| Crystal | Space group | Case | Theory | Remark | Result |
|---|---|---|---|---|---|
| tetragonal RbIr4GaAl2Ge | P4/nmm, no. 129 | - | r2SCAN+rVV10 | - | volume 17.4 Å³/atom |
| tetragonal Y4AgHg3 | I4/mmm, no. 139 | - | r2SCAN+rVV10 | - | bulk modulus 77 GPa |
| trigonal Na2H6PtO6 | P-3, no. 147 | 2D form, 1 layer thick | HISS+SOC | - | surface ionization energy 6.58 eV |
| triclinic potassium orthostannate (K4SnO4) | P-1, no. 2 | Sn_K, 2i site at (0.22, 0.46, 0.12), under the growth conditions most favorable for the defect | r2SCAN with HSE06 band edges | further charges may be stable | formation energy with Fermi level at valence band top (charge +3) -4.51 eV; formation energy with Fermi level at valence band top (charge +2) -3.03 eV; formation energy with Fermi level at valence band top (charge +1) -1.76 eV |